Calculated properties

According to G₀W₀@r²SCAN, CaTe2Y (space group No. 164) (start: r²SCAN) has a G0W0 quasiparticle lifetime of electrons 2 eV above the Fermi level of 4.1 fs, a λ_IMFP of electrons at an energy of 2 eV (G0W0) of 1.2 nm and a λ_IMFP of electrons at an energy of 5 eV (G0W0) of 0.8 nm.
According to r²SCAN+rVV10, FrNpSe2 (space group No. 194) has a number of 6d electrons per neptunium atom in filled states of 1.9, a number of 5f electrons per neptunium atom in filled states of 4.2, an occupied Np 5f band centre relative to the VBM of -0.67 eV, a number of 4p electrons per selenium atom in filled states of 4.8 and an occupied Se 4p band centre relative to the VBM of -2.80 eV.